Re4Al11 [P-1]; DFT (r2SCAN); C45 -2.9 GPa; C46 3.9 GPa; C56 -11.6 GPa